Calculated properties

crystal	symmetry	case	method	remark	result
triclinic Mo2 Ni1 Rh9	P-1, no. 2	-	r2SCAN	-	mean Bader basin volume (Mo) 12.6 Å³; mean Bader basin volume (Ni) 10.9 Å³; mean Bader basin volume (Rh) 14.3 Å³
SrCoN	Pnma	-	r2SCAN	-	mean Bader charge (Sr) 1.45 e; mean Bader charge (Co) 0.13 e; mean Bader charge (N) -1.58 e
rhombohedral Ag1 Ge1 P1	R3m, no. 160	-	r2SCAN	without LO-TO splitting	highest zone-center phonon 428 cm-1
Sc2Zr3Ti3P4	Pmm2	1 + 1 superlattice	r2SCAN	-	volume 17 Å³/atom
monoclinic Se6 Sn2 Te1	C2/m, no. 12	nanosheet, thickness 1 layer	PET-OMat-S+D3(BJ) (machine-learned potential)	-	cleavage energy 0.4 J/m2
La2NiCu3	Pmm2	-	r2SCAN	-	absorption of a small sphere in water (400 to 700 nm) 19 μm²/μm³; absorption of a small sphere in water (700 to 1350 nm) 5.0 μm²/μm³
trigonal Au1 Ni1 Sn2	P-3m1, no. 164	-	r2SCAN	-	field gradient Vzz (Ni) -1.78 ×10²¹ V/m²; field gradient's asymmetry (Ni) 0.00; quadrupole coupling size (Ni) 6.97 MHz; highest NQR line (Ni) 3.49 MHz; field gradient Vzz (Sn) 8.16 ×10²¹ V/m²; field gradient's asymmetry (Sn) 0.00
orthorhombic Ba1 Ni4 Pt4 Sr3	Pmm2, no. 25	-	LDA	doubtful: it includes the strain energy of another functional's geometry	energy of mixing from SrPtNi and BaPtNi in the Imma structure 6.513 meV/atom
crystalline Al3Re/Al2O3, with 2 interfacial O atoms per nm²	-	-	r2SCAN	a learned potential made the glass; this method failed its lab check	effective work function 3.877 eV
Ba2Bi2O2Se3	C2/m	at 300 K	r2SCAN+rVV10	-	median free path (heat carriers) 11 nm; median speed (heat carriers) 1.6 km/s; median lifetime (heat carriers) 7.7 ps
trigonal Si2 Te3	P-31m, no. 162	for T = 300 K	r2SCAN+rVV10	-	frequency below which heat is carried in 100 nm grains (50%) 41 cm-1; frequency below which heat is carried in 100 nm grains (90%) 72 cm-1
amorphous Si91Sr9 oxynitride with 67% N	-	-	r2SCAN+rVV10	a learned potential made the glass	mean Born charge (N) -2.31 e; mean Born charge (O) -1.96 e; mean Born charge (Si) 3.21 e; mean Born charge (Sr) 2.55 e
monoclinic Al1 F1 O4 S1	C2/c, no. 15	-	r2SCAN	-	r2SCAN gap without the coupling 7.18 eV
CuScSeS	C2/m	-	r2SCAN + SOC	The undoped crystal's own electrons and holes change the coefficient by 10 μV/K or more up to 10¹⁸ per cm³ at 900 K, and the second set's often at heavier doping and lower temperature too. Those values hang on the gap, and on giving electrons and holes the same relaxation time. r2SCAN usually makes a gap too narrow. HSE06 gives these bands a gap of 1.63 eV	undoped Seebeck coefficient (600 K) 220 μV/K; undoped Seebeck coefficient (900 K) 120 μV/K
FeCoPt2	P4/mmm	(111) surface	r2SCAN	-	work function 5.0 eV
cubic C(110) with a monoclinic Nb2Se(001) overlayer	-	-	r2SCAN+rVV10 with HSE06 band edges	this method failed a lab check: a barrier's change between two metals on one substrate	electron barrier 4.15 eV; hole barrier 1.16 eV
(210) orthorhombic Pd1 Si2 Y1 surface	Pnma, no. 62	outermost layer Pd, subsurface Si	r2SCAN	-	work function 4.1 eV
Ag2BeGeSe4	I-4	-	HSE06	-	theoretical band gap 1.7 eV
orthorhombic Co2 N2 Sr1	Ibam, no. 72	-	HSE06	-	sizes of the largest moments within atomic spheres (Co) 1.86 μB
monoclinic Cr1 Pt1 Te4	P2/m, no. 10	-	r2SCAN+rVV10	metallic, and in good metals electrons carry most of the heat	bulk over shear modulus 2.34; longitudinal sound speed 3.00 km/s; transverse sound speed 1.57 km/s; mean sound speed 1.75 km/s; Debye temperature 177 K; minimum lattice thermal conductivity 0.39 W/(m K)
trigonal Ga2 Pd1 Pt3 Y2	P3m1, no. 156	-	PBEsol	-	density of states within about 0.2 eV of the Fermi level 0.500 states/eV per atom; shear modulus (Hill average) 46.76 GPa; Young's modulus (Hill average) 126.1 GPa; elastic constant C11 209.9 GPa; elastic constant C12 133.5 GPa; elastic constant C13 93.03 GPa
Cr1 Cu2 S4	-	nanosheet	HSE06	-	theoretical widest gap near the Fermi level 1.199 eV; theoretical gap between filled and empty levels 1.199 eV
Ca2Mg5Au3	Cmc21	-	r2SCAN	-	theoretical band gap with spin-orbit coupling 0.00 eV
tetragonal Al1 Cu1 Ta2	I4/mmm, no. 139	-	PBEsol	-	bulk modulus 179 GPa